Computed values

Crystal  Symmetry  System  Functional  Result
NbGaGe(110)  Fdd2  slab: large  the study of adsorption in BEEF-vdW (on RPBE's structures)  BEEF-vdW ensemble spread of the H* binding energy 0.07 eV; BEEF-vdW ensemble spread of the N* binding energy 0.26 eV; BEEF-vdW ensemble standard deviation of E_ads(H) − E_ads(N) 0.25 eV
Zr5CuSb3(10-10)  P63/mcm  -  the study of adsorption in BEEF-vdW (on RPBE's structures)  BEEF-vdW ensemble spread of the H* binding energy 0.07 eV
manganese metal (Mn)  P4132  (100) facet  the study of adsorption in BEEF-vdW (on RPBE's structures)  BEEF-vdW ensemble spread of the H* binding energy 0.11 eV; BEEF-vdW ensemble spread of the N* binding energy 0.28 eV; BEEF-vdW ensemble standard deviation of E_ads(H) − E_ads(N) 0.22 eV